Crystal & Symmetry & Case & Functional & Phonon frequency at 50% of cumulative κ_lat (grain size 100 nm) [cm^-1] & Phonon frequency at 90% of cumulative κ_lat (grain size 100 nm) [cm^-1] \\
\hline
MgZnPdO4 & Imma & at 600 K & r²SCAN & 92 & 282 \\